{"formula": "YTi2Si2", "sg": "No. 139", "xc": "r²SCAN", "bulk resistivity times mean free path along the axis where the product is largest [×10⁻¹⁶ Ω m²]": 34.9}
{"formula": "Ca3In2Ge3", "sg": "Cmcm", "xc": "r²SCAN", "bulk resistivity times mean free path along the axis where the product is largest [×10⁻¹⁶ Ω m²]": 68.8}
{"formula": "V5Mn4Ru", "sg": "No. 123", "xc": "r²SCAN", "bulk resistivity times mean free path along the axis where the product is largest [×10⁻¹⁶ Ω m²]": 17.1, "degree of spin polarization of the current [%]": 49}
{"formula": "Na2PuCdSb2", "sg": "No. 26", "xc": "r²SCAN+rVV10", "bulk resistivity times mean free path along the axis where the product is largest [×10⁻¹⁶ Ω m²]": 146, "degree of spin polarization of the current [%]": 21}